Computed values

defect chalcopyrite ZnGa2S4, lithium-for-zinc substitution (Li_{Zn})
functional: r2SCAN with HSE06 band edges
remark: further charges may be stable
number of unpaired electrons (q = 0): 1
number of unpaired electrons (q = -1): 0.00

InAlP2 (P-4m2), phosphorus on the aluminum site (P_{Al})
functional: r2SCAN with HSE06 band edges
number of unpaired electrons (q = +2): 0.00
number of unpaired electrons (q = +1): 1
number of unpaired electrons (q = 0): 0.00
number of unpaired electrons (q = -1): 1

In2GaF5 (C2/c), zinc-for-gallium substitution (Zn_{Ga})
functional: r2SCAN+rVV10 with HSE06 band edges
remark: further charges may be stable
number of unpaired electrons (q = 0): 1
number of unpaired electrons (q = -1): 0.00

21R-SiC (R3m), aluminum-for-carbon substitution (Al_{C}), site at 0 0 0.27, multiplicity 3, Wyckoff letter a
functional: r2SCAN with HSE06 band edges
remark: further charges may be stable
number of unpaired electrons (q = 0): 1
number of unpaired electrons (q = -1): 0.00

Sr3Al3Ge2SbO14 (P321), Ga on Ge's site
functional: r2SCAN with HSE06 band edges
remark: further charges may be stable
number of unpaired electrons (q = +1): 0.00
number of unpaired electrons (q = 0): 1
number of unpaired electrons (q = -1): 0.00

BaZn(CO3)F2 (P63/m), oxygen vacancy (V_{O})
functional: r2SCAN with HSE06 band edges
remark: further charges may be stable
number of unpaired electrons (q = +2): 0.00
number of unpaired electrons (q = 0): 0.00
number of unpaired electrons (q = -1): 1
number of unpaired electrons (q = -2): 0.00

Ba2SiSe4 (P21/m), Si on Se's site, site 2e at 0.59 0.25 0.36
functional: r2SCAN+rVV10 with HSE06 band edges
number of unpaired electrons (q = +2): 0.00
number of unpaired electrons (q = +1): 1
number of unpaired electrons (q = 0): 2
number of unpaired electrons (q = -1): 1
number of unpaired electrons (q = -2): 0.00

K2LiGaF6 (Fm-3m), gallium vacancy (V_{Ga})
functional: r2SCAN with HSE06 band edges
number of unpaired electrons (q = +1): 4
number of unpaired electrons (q = 0): 3
number of unpaired electrons (q = -2): 1
number of unpaired electrons (q = -3): 0.00

K2TeI6 (P21/c), potassium vacancy (V_{K})
functional: r2SCAN+rVV10 with HSE06 band edges
remark: further charges may be stable
number of unpaired electrons (q = 0): 1
number of unpaired electrons (q = -1): 0.00

gamma-Ca2SiO4 (Pnma), Al on Si's site
functional: r2SCAN with HSE06 band edges
remark: further charges may be stable
number of unpaired electrons (q = 0): 1
number of unpaired electrons (q = -1): 0.00

Sr2O(CN2) (R-3m), nitrogen interstitial (N_{i})
functional: r2SCAN with HSE06 band edges
number of unpaired electrons (q = 0): 1
number of unpaired electrons (q = -1): 0.00
number of unpaired electrons (q = -3): 0.00

Ag2GaAlO4 (P-3m1), silver on the gallium site (Ag_{Ga})
functional: r2SCAN with HSE06 band edges
number of unpaired electrons (q = +2): 0.00
number of unpaired electrons (q = +1): 1
number of unpaired electrons (q = 0): 2
number of unpaired electrons (q = -1): 1

Mg3(BO3)2 (Pnnm), boron vacancy (V_{B})
functional: r2SCAN with HSE06 band edges
remark: further charges may be stable
number of unpaired electrons (q = +2): 1
number of unpaired electrons (q = +1): 0.00
number of unpaired electrons (q = -1): 2
number of unpaired electrons (q = -2): 1
number of unpaired electrons (q = -3): 0.00

celestite (SrSO4), copper interstitial (Cu_{i})
functional: r2SCAN with HSE06 band edges
number of unpaired electrons (q = +2): 1
number of unpaired electrons (q = +1): 0.00
number of unpaired electrons (q = -1): 0.00

Lu6WO12 (R-3), Cl on O's site, site 18f at 0.03 0.18 0.89
functional: r2SCAN with HSE06 band edges
remark: further charges may be stable
number of unpaired electrons (q = +1): 0.00
number of unpaired electrons (q = 0): 1

alpha-Ga2O3, zinc-for-gallium substitution (Zn_{Ga})
functional: r2SCAN with HSE06 band edges
number of unpaired electrons (q = +1): 2
number of unpaired electrons (q = 0): 1
number of unpaired electrons (q = -1): 0.00

vacancy-ordered layered perovskite Cs3Bi2Br9, selenium-for-bromine substitution (Se_{Br}), 3e site (0.5, 0, 0)
functional: r2SCAN+rVV10 with HSE06 band edges
number of unpaired electrons (q = +1): 0.00
number of unpaired electrons (q = 0): 1
number of unpaired electrons (q = -1): 0.00

scheelite-type CaSeO4, sodium-for-calcium substitution (Na_{Ca})
functional: r2SCAN with HSE06 band edges
number of unpaired electrons (q = +1): 0.00
number of unpaired electrons (q = 0): 1
number of unpaired electrons (q = -1): 0.00

K2AgSbS4 (Pnn2), sulfur interstitial (S_{i})
functional: r2SCAN+rVV10 with HSE06 band edges
remark: further charges may be stable
number of unpaired electrons (q = +1): 1
number of unpaired electrons (q = 0): 0.00

MgCdSe2 (P3m1), cadmium on the selenium site (Cd_{Se}), site at 0 0 0.63, multiplicity 1, Wyckoff letter a
functional: r2SCAN+rVV10 with HSE06 band edges
number of unpaired electrons (q = +2): 0.00
number of unpaired electrons (q = +1): 1
number of unpaired electrons (q = 0): 0.00

Sr2MgTeO6 (C2/m), magnesium on the tellurium site (Mg_{Te})
functional: r2SCAN with HSE06 band edges
remark: further charges may be stable
number of unpaired electrons (q = 0): 4
number of unpaired electrons (q = -1): 3
number of unpaired electrons (q = -2): 2
number of unpaired electrons (q = -3): 1
number of unpaired electrons (q = -4): 0.00

Hf7TiO16 (P1), Ti vacancy
functional: r2SCAN with HSE06 band edges
number of unpaired electrons (q = +3): 1
number of unpaired electrons (q = +1): 1
number of unpaired electrons (q = 0): 0.00
number of unpaired electrons (q = -1): 1
number of unpaired electrons (q = -2): 0.00
number of unpaired electrons (q = -3): 1

YB3O6 (Ibam), Mg on Y's site
functional: r2SCAN with HSE06 band edges
remark: further charges may be stable
number of unpaired electrons (q = 0): 1
number of unpaired electrons (q = -1): 0.00

Re6Se7I4 (R3c), rhenium vacancy (V_{Re}), Wyckoff site 18b, x = 0.16, y = 0.02, z = 0.57
functional: r2SCAN+rVV10 with HSE06 band edges
remark: further charges may be stable
number of unpaired electrons (q = +1): 0.00
number of unpaired electrons (q = 0): 1
number of unpaired electrons (q = -1): 0.00
number of unpaired electrons (q = -2): 1
number of unpaired electrons (q = -3): 0.00